Calculated properties

| formula | symmetry | theory | 400–700 nm absorption cross section per volume of a sphere in water in the small-particle limit [μm²/μm³] | 700–1350 nm absorption cross section per volume of a sphere in water in the small-particle limit [μm²/μm³] |
|---|---|---|---|---|
| La₃ZnGa₂ intermetallic | P3̄m1, No. 164 | r2SCAN | 16 | 3.9 |
| CeZnGa | P63/mmc | r2SCAN | 20 | 5.5 |
| magnesium tin antimonide (MgSn₂Sb₂) | Cmc2₁, No. 36 | r²SCAN+rVV10 | 8.5 | 2.7 |